| formula | space group | theory | result |
|---|---|---|---|
| tetragonal Ca2Rh3IrSi4 | P-4m2 | r2SCAN | unit cell volume (Z = 1) 166.3 Å³; volume per atom 16.63 Å³ |
| CdZnTe2 | R3m | PBE | volume of the unit cell (hexagonal axes) 390.3 Å³; number of formula units Z 3 |
| tetragonal Ca8AgPd3 | P422 | HSE06 | unit cell volume 350.9 Å³; number of atoms in the cell 12; volume per atom 29.24 Å³ |
| tetragonal Mg2CoSe3 | P4/nmm | r²SCAN+rVV10 | conventional cell volume 1424 Å³; number of atoms in the cell 72 |
| hexagonal In6CS | P-6m2 | PBEsol | unit cell volume (Z = 1) 217.5 Å³; volume per atom 27.18 Å³ |
| rhombohedral Mn2Ru4GaGe | R-3m | r2SCAN | unit cell volume (hexagonal axes) 318.2 Å³; number of formula units Z 3; volume per atom 13.26 Å³ |
| orthorhombic CdHg3STe3 | Amm2 | Stillinger-Weber (force field) | volume of the unit cell 501.5 Å³; number of atoms in the cell 16; volume per atom 31.35 Å³ |
| orthorhombic USn2Se4 | Pbam | r²SCAN+rVV10 | unit cell volume 427.1 Å³; number of atoms in the cell 14; volume per atom 30.51 Å³ |
| monoclinic Ca2Pd2In | C2/c | r2SCAN | volume of the unit cell 459.6 Å³; number of atoms in the cell 20; volume per atom 22.98 Å³ |
| tetragonal YPtGe | I41md | r2SCAN | unit cell volume 250.3 Å³; number of atoms in the cell 12; volume per atom 20.86 Å³ |
| orthorhombic Sr2LaTaO6 | Pmm2 | PBEsol | volume of the conventional unit cell 170.7 Å³; number of formula units Z 1 |
| orthorhombic Sc2TaCo | Imm2 | r2SCAN | unit cell volume 145.3 Å³; number of formula units Z 2 |